First-principles data

Compound & Space group & Method & Result \\
\hline
Cr$_5$Ge (chromium germanide) & Immm, orthorhombic & r2SCAN & total spin moment 2.00 μB/formula unit \\
silicon carbide & Cmc2$_1$, orthorhombic & PBE & magnetic moment 0.00 μB/formula unit \\